- Li3Sc2TiS6 in C2/m, monoclinic: DFT-r2SCAN magnetic moment per atom 0.0 μB per atom
- Ag2Ni2AsO6 in C2/m: DFT-r2SCAN magnetic moment per atom 0.3 μB per atom
- Na6SbF12 in R-3: DFT-r2SCAN magnetic moment per atom 0.1 μB per atom
- rock salt americium(III) nitride: DFT-r2SCAN magnetic moment per atom 3.0 μB per atom
- MgMn2(PO4)2 in C2: r2SCAN+U magnetic moment per atom 0.0 μB per atom
- Fe3Ir in R-3m: DFT-r2SCAN magnetic moment per atom 2.4 μB per atom
- CuNi2S3 in Fdd2: DFT-r2SCAN magnetic moment per atom 0.0 μB per atom
- FeAl in Pm-3m: r2SCAN+D4 (remark: in its own antiferromagnetic order) magnetic moment per atom 0.0 μB per atom